DFT results

Crystal; Space group; System; Method; Remark; Result
murdochite-type Ni6MnO8; Fm-3m; temperature: 300; Boltzmann equation in r2SCAN+U; without scattering by spins; "average κ_lat (r2SCAN+U, 300 K) 16.63 W/mK; κ_lat along the lowest-conductivity axis (T = 300 K, BTE, r²SCAN+U) 16.63 W/mK; ratio of maximum to minimum directional lattice thermal conductivity at 300 K from the Boltzmann transport equation with r2SCAN+U 1.00"
orthorhombic Fr₄RbBr₅ (010) surface; Immm, orthorhombic; thickness t = 7.3 Å; DFT-PBEsol; -; E_surf 0.1 J m⁻²